Within r²SCAN, AlCu$_3$Sc$_4$ (space group P4/mmm) is found to have a mean Bader charge (Sc) of 1.46 e, a mean Bader charge (Cu) of -1.48 e and a mean Bader charge (Al) of -1.40 e.

ordered Sc$_3$In$_{0.75}$Al$_{0.25}$ (space group P4/mmm) was studied in r²SCAN, where its mean Bader charge (In) equals -2.42 e and its mean Bader charge (Al) equals -2.40 e.

YPO4·2H2O (space group C2/c) was studied in r2SCAN+rVV10, where its mean Bader charge (Y) equals 2.35 e, its mean Bader charge (H) equals 0.65 e, its mean Bader charge (P) equals 3.88 e and its mean Bader charge (O) equals -1.47 e.

TiCrNi6 (space group P-6m2) was studied in r²SCAN, where its mean Bader charge (Ti) equals 1.45 e, its mean Bader charge (Cr) equals 0.87 e and its mean Bader charge (Ni) equals -0.39 e.

Within r²SCAN, Co$_3$FeLa$_2$Si$_4$ (space group P$\bar{4}$m2) is found to have a mean Bader charge (La) of 1.52 e, a mean Bader charge (Fe) of -0.17 e, a mean Bader charge (Co) of -0.48 e and a mean Bader charge (Si) of -0.35 e.

RhMgLa$_2$Sr (space group P4/mmm) was studied in r²SCAN, where its mean Bader charge (Sr) equals 0.90 e, its mean Bader charge (La) equals 0.66 e, its mean Bader charge (Mg) equals 0.83 e and its mean Bader charge (Rh) equals -3.00 e.

Within r²SCAN, TiAlLa$_3$S$_7$ (space group P6$_3$) is found to have a mean Bader charge (La) of 1.93 e, a mean Bader charge (Al) of 2.35 e, a mean Bader charge (Ti) of 1.46 e and a mean Bader charge (S) of -1.37 e.

C$_{15}$H$_{16}$FeO$_2$ (space group P2$_1$) was studied in r2SCAN+rVV10, where its mean Bader charge (Fe) equals 0.83 e, its mean Bader charge (H) equals 0.07 e, its mean Bader charge (C) equals 0.03 e and its mean Bader charge (O) equals -1.19 e.